{"formula": "monoclinic AgHfSi₂O₇", "sg": "C2, monoclinic", "xc": "r2SCAN meta-GGA", "specific isochoric heat capacity c_v at T = 298 K [J g⁻¹ K⁻¹]": 0.416}
{"formula": "orthorhombic YF₃", "sg": "Cmcm, orthorhombic", "xc": "r2SCAN meta-GGA", "specific isochoric heat capacity c_v at T = 298 K [J g⁻¹ K⁻¹]": 0.582}